Simulation summary

[r2SCAN meta-GGA] Sc6Ni7Zn16 (Fm-3m): average Bader charge of Sc = 1.48 e, average Bader charge of Ni = -0.68 e, average Bader charge of Zn = -0.26 e
[r2SCAN meta-GGA] bismuth cadmium fluoride BiCdF6 (P-31c): average Bader charge of Bi = 2.58 e, average Bader charge of Cd = 1.57 e, average Bader charge of F = -0.69 e
[r2SCAN meta-GGA] PbCeCuSe4 (P21/m): average Bader charge of Pb = 1.05 e, average Bader charge of Ce = 1.82 e, average Bader charge of Cu = 0.38 e, average Bader charge of Se = -0.81 e
[r2SCAN meta-GGA] Sc-Mg-Rh compound Sc2MgRh3 (P-3m1): average Bader charge of Sc = 1.57 e, average Bader charge of Mg = 1.57 e, average Bader charge of Rh = -1.57 e